orthorhombic aluminium oxide hydroxide (AlO(OH)) [Cmc2_1, No. 36]; DFT (r2SCAN); maximum thickness-extensional electromechanical coupling k_t²: 11.0 %; d_33,max: 6.4 pC/N; e_33,max: 1.24 C/m²; max. clamped-film piezoelectric constant e31,f: 0.90 C/m²; piezoelectric voltage coefficient g_33 along the direction of its maximum: 90.2 mV m/N; maximum energy harvesting figure of merit e31,f²/ε: 11.7 GPa